Calculated properties

| formula | space group | theory | result |
|---|---|---|---|
| delafossite AlCuO2 | No. 166 | r2SCAN | volume of the conventional unit cell (hexagonal axes) 118.8 Å³; number of atoms in the cell 12 |
| Na3CrO4 | Pnma | r2SCAN+U | volume of the conventional unit cell (Z = 4) 472.6 Å³ |